DFT results

We ran PET-MAD-S 1.6 (machine-learned potential) on Nb2SC MAX phase and found that its unit cell volume is 111.8 Å³, its number of formula units Z is 2 and its volume per atom is 13.97 Å³.

We ran DFT (LDA) on MoAgPt [Cmmm] and found that its volume of the unit cell is 181.7 Å³, its number of formula units Z is 4 and its volume per atom is 15.14 Å³.

When Co3BeSi4 [C2/m, No. 12] is calculated with DFT (r2SCAN), the cell volume is 367.7 Å³, the number of atoms in the cell is 32 and the volume per atom is 11.49 Å³.

When Y4SeS3 [Cmmm, No. 65] is calculated with DFT-PBEsol, the cell volume is 336.8 Å³ and the number of formula units Z is 2.

We ran DFT-PBEsol on ordered Si0.5Ge0.5 [Fmmm, No. 69] and found that its unit-cell volume is 360.3 Å³, its number of atoms in the cell is 16 and its volume per atom is 22.52 Å³.

We ran PBE+U on lithium cadmium vanadate (LiCdVO4) [P4_322, No. 95] and found that its unit cell volume (Z = 4) is 334.9 Å³.

When A15 V3Sn [Pm-3n, No. 223] is calculated with DFT-PBE, the unit cell volume (Z = 2) is 122.0 Å³.

We ran DFT (r2SCAN) on CsPbInBr4Cl2 [C2, No. 5] and found that its cell volume (Z = 2) is 727.8 Å³ and its volume per atom is 40.43 Å³.

When Y3Hg2Ga4Ge2 [P-3m1] is calculated with DFT (r2SCAN), the unit cell volume is 240.7 Å³ and the number of atoms in the cell is 11.

We ran DFT-PBEsol on IrAuSn4 [P4/mmm, No. 123] and found that its unit cell volume (6 atoms) is 137.1 Å³.

When In3GaAs2NSb [Cm, No. 8] is calculated with SevenNet-0 (machine-learned potential), the volume of the conventional unit cell is 418.0 Å³, the number of atoms in the cell is 16 and the volume per atom is 26.12 Å³.

When Zr2AgAl [Pmmm, No. 47] is calculated with DFT (r2SCAN), the conventional cell volume (Z = 1) is 78.00 Å³.

We ran PET-MAD-S 1.6 (machine-learned potential) on NaSn2As2 [C2/m, No. 12] and found that its unit cell volume is 256.2 Å³ and its number of formula units Z is 2.

We ran DFT (r2SCAN) on TaMo2 [Cmcm, No. 63] and found that its unit cell volume is 195.8 Å³, its number of formula units Z is 4 and its volume per atom is 16.32 Å³.

When InGa2As3 [C222_1, No. 20] is calculated with DFT-PBEsol, the cell volume (Z = 4) is 586.1 Å³ and the volume per atom is 24.42 Å³.

We ran PET-OMat-S (machine-learned potential) on Cu10InSn [C2/m, No. 12] and found that its unit cell volume (24 atoms) is 324.4 Å³.